DFT (PBEsol) gives monoclinic Sn₂Cd₂P₃Sb [C2, No. 5] a Debye temperature derived from elastic moduli of 247.2 K.
DFT (PBEsol) gives tetragonal AlWMo₂ [P4/mmm, No. 123] a Debye temperature derived from elastic moduli of 365.1 K.
MACE-MPA-0 (machine-learned potential) predicts that LiMgIr4Sn4 [Pmm2] (1 + 1 superlattice) has a Debye temperature derived from elastic moduli of 244.2 K.
hybrid DFT (HSE06) predicts that tetragonal KHI₂ [I4/mcm, No. 140] has a Debye temperature derived from elastic moduli of 119.5 K.